DFT results

[hybrid DFT (HSE06)] monoclinic HfO2 (P21/c), F on O's site next to Y on Hf's site: binding energy (positive if they attract) (Fermi level at mid-gap) = 0.52 eV, binding energy (positive if they attract) (Fermi level at the conduction band's bottom) = 0.36 eV, binding energy (positive if they attract) (between neutral defects) = 5.57 eV
[DFT (r2SCAN)] hafnium zirconium oxide HfZrO4 (Pc), Ta_Hf-Ga_Hf complex, ordered arrangement of the alloy atoms (remark: some electrons of Ga_Hf–Ta_Hf(-5) may be the host's own; Ga_Hf–Ta_Hf(-5) may not be converged; the host may rearrange around Ga_Hf–Ta_Hf(-5); some electrons of Ta_Hf(-3) may be the host's own): binding energy (positive if they attract) (Ga_Hf(-2) + Ta_Hf(-3) → Ga_Hf–Ta_Hf(-5)) = -0.26 eV
[hybrid DFT (HSE06)] monoclinic ZrO2 (P21/c), Ca on Zr's site next to Cl on O's site (remark: the host may rearrange around Ca_Zr–Cl_O(+3); Ca_Zr–Cl_O(+3) may not be converged; the host may rearrange around Ca_Zr(0); the host may rearrange around Cl_O(+3)): binding energy (positive if they attract) (Fermi level at the host's own trapped hole's level) = 0.87 eV
[hybrid DFT (HSE06)] wurtzite GaN, Sc_Ga-Al_Ga complex: binding energy (positive if they attract) (Fermi level at the valence band's top) = 0.03 eV, binding energy (positive if they attract) (Fermi level at mid-gap) = 0.03 eV, binding energy (positive if they attract) (Fermi level at the conduction band's bottom) = 0.03 eV, binding energy (positive if they attract) (between neutral defects) = 0.03 eV